Simulation summary

Crystal	Space group	Theory	Result
ScCu4Ga	F-43m	r²SCAN	interband threshold energy Eib 0.61 eV; −Re(ε)/Im(ε) at a wavelength of 633 nm 0.70; solar absorptance at zero transmittance 31 %; visible light transmittance of a 10 nm film 16 %; avg. Im ε_inter for λ from 800 to 2500 nm 48
ZnSiP	Cm	r2SCAN+rVV10	interband threshold energy Eib 1.69 eV; solar absorptance at zero transmittance 66 %; visible light transmittance of a 10 nm film 51 %; width of the energy range where the principal components of Re ε differ in sign 0.00 eV; avg. Im ε_inter for λ from 800 to 2500 nm 0.77